| Formula | Space group | Theory | Unit cell volume (hexagonal axes, Z = 3) [Å³] | Volume per atom [Å³] |
|---|---|---|---|---|
| Al3O6V | R3 | DFT-PBE | 276.2 | 9.205 |